Crystal, Space group, Functional, "Volume dependence of the magnetic moment, ∂ln m/∂ln V", Modulus of hydrostatic compression [GPa]
MnFeSi2, P21, DFT (r2SCAN), 1.50, 191